Calculated properties

At the r²SCAN+rVV10 level, Cu3Sc4Te8 in Imm2 shows a distance to the convex hull of 9 meV atom⁻¹, an energy of cohesion of 4.26 eV per atom, a DOS at the Fermi level of 0.24 per eV per atom, a Sommerfeld parameter γ from the bare DOS at E_F of 8.4 mJ/(mol K²), a ρ_calc of 5.70 g/cc and a formation enthalpy with spin-orbit coupling of -0.973 eV per atom.
According to r2SCAN, Mg14CrSb in P-6m2 has a distance to the convex hull of 81 meV atom⁻¹, an energy of cohesion of 1.87 eV per atom, a DOS at the Fermi level of 0.38 per eV per atom, a Sommerfeld parameter γ from the bare DOS at E_F of 14.2 mJ/(mol K²), a ρ_calc of 2.42 g/cc and a formation enthalpy with spin-orbit coupling of 0.001 eV per atom.
At the r2SCAN level, triclinic AlV₃W in P-1 shows a distance to the convex hull of 108 meV atom⁻¹, an energy of cohesion of 5.24 eV per atom, a DOS at the Fermi level of 0.82 per eV per atom, a Sommerfeld parameter γ from the bare DOS at E_F of 9.60 mJ/(mol K²), a ρ_calc of 8.51 g/cc and a formation enthalpy with spin-orbit coupling of -0.118 eV per atom.
At the r²SCAN+rVV10 level, Ag2CuBr6 in P21/c shows a distance to the convex hull of 18 meV atom⁻¹, an energy of cohesion of 2.48 eV per atom, a DOS at the Fermi level of 0.16 per eV per atom, a Sommerfeld parameter γ from the bare DOS at E_F of 3.33 mJ/(mol K²) and a ρ_calc of 5.26 g/cc.
According to r2SCAN, RuPd3As2 in Ibam has a distance to the convex hull of 0.0 meV atom⁻¹, an energy of cohesion of 4.42 eV per atom, a DOS at the Fermi level of 0.13 per eV per atom, a Sommerfeld parameter γ from the bare DOS at E_F of 1.92 mJ/(mol K²) and a ρ_calc of 9.93 g/cc.
At the r²SCAN+U level, orthorhombic CoIrO₈Sc₂ in Cmmm shows a distance to the convex hull of 95 meV atom⁻¹, a DOS at the Fermi level of 0.26 per eV per atom, a Sommerfeld parameter γ from the bare DOS at E_F of 7.4 mJ/(mol K²), a ρ_calc of 5.74 g/cc and a formation enthalpy with spin-orbit coupling of -2.086 eV per atom.
According to r2SCAN, tetragonal Mn₅Si₃ in I4mm has a distance to the convex hull of 139 meV atom⁻¹, an energy of cohesion of 4.01 eV per atom, a DOS at the Fermi level of 0.61 per eV per atom, a Sommerfeld parameter γ from the bare DOS at E_F of 11.60 mJ/(mol K²) and a ρ_calc of 6.21 g/cc. As measured, Mn5Si3 (P63/mcm) has a density of 5.985 g/cm³ (X-ray).
According to r²SCAN+rVV10, Y4AuTe3 in Cmmm has a distance to the convex hull of 31 meV atom⁻¹, an energy of cohesion of 5.00 eV per atom, a DOS at the Fermi level of 0.62 per eV per atom, a Sommerfeld parameter γ from the bare DOS at E_F of 11.68 mJ/(mol K²), a ρ_calc of 6.82 g/cc and a formation enthalpy with spin-orbit coupling of -1.424 eV per atom.
At the r2SCAN level, monoclinic As₂SiZr in Pm shows a distance to the convex hull of 14 meV atom⁻¹, an energy of cohesion of 4.74 eV per atom, a DOS at the Fermi level of 0.014 per eV per atom, a Sommerfeld parameter γ from the bare DOS at E_F of 0.12 mJ/(mol K²) and a ρ_calc of 5.98 g/cc.
At the r²SCAN+rVV10 level, orthorhombic BiCaInSn in Pmmm shows a distance to the convex hull of 67 meV atom⁻¹, an energy of cohesion of 3.15 eV per atom, a DOS at the Fermi level of 0.45 per eV per atom, a Sommerfeld parameter γ from the bare DOS at E_F of 4.20 mJ/(mol K²), a ρ_calc of 7.28 g/cc and a formation enthalpy with spin-orbit coupling of -0.427 eV per atom.
At the r2SCAN level, monoclinic CuLaMg in C2/m shows a distance to the convex hull of 24 meV atom⁻¹, an energy of cohesion of 3.33 eV per atom, a DOS at the Fermi level of 0.78 per eV per atom, a Sommerfeld parameter γ from the bare DOS at E_F of 5.49 mJ/(mol K²) and a ρ_calc of 5.10 g/cc.
At the r2SCAN level, Nb6W5Al in Immm shows a distance to the convex hull of 58 meV atom⁻¹, an energy of cohesion of 6.91 eV per atom, a DOS at the Fermi level of 0.57 per eV per atom, a Sommerfeld parameter γ from the bare DOS at E_F of 16.0 mJ/(mol K²), a ρ_calc of 12.35 g/cc and a formation enthalpy with spin-orbit coupling of -0.063 eV per atom.
According to r2SCAN, NiCu5Ga2 in Pbam has a distance to the convex hull of 28 meV atom⁻¹, an energy of cohesion of 3.86 eV per atom, a DOS at the Fermi level of 0.36 per eV per atom, a Sommerfeld parameter γ from the bare DOS at E_F of 6.80 mJ/(mol K²) and a ρ_calc of 8.97 g/cc.
At the r2SCAN level, orthorhombic MgSiY in Pnma shows a distance to the convex hull of 64 meV atom⁻¹, an energy of cohesion of 4.09 eV per atom, a DOS at the Fermi level of 0.49 per eV per atom, a Sommerfeld parameter γ from the bare DOS at E_F of 3.48 mJ/(mol K²) and a ρ_calc of 3.63 g/cc.
According to r²SCAN+rVV10, monoclinic As₃La₆PSe₂ in C2/m has a distance to the convex hull of 6 meV atom⁻¹, an energy of cohesion of 5.66 eV per atom, a DOS at the Fermi level of 0.31 per eV per atom, a Sommerfeld parameter γ from the bare DOS at E_F of 8.8 mJ/(mol K²) and a ρ_calc of 6.02 g/cc.
According to r2SCAN, orthorhombic Au₅Ca₆Ge in Cmmm has a distance to the convex hull of 44 meV atom⁻¹, an energy of cohesion of 3.58 eV per atom, a DOS at the Fermi level of 0.48 per eV per atom, a Sommerfeld parameter γ from the bare DOS at E_F of 13.7 mJ/(mol K²), a ρ_calc of 7.63 g/cc and a formation enthalpy with spin-orbit coupling of -0.793 eV per atom.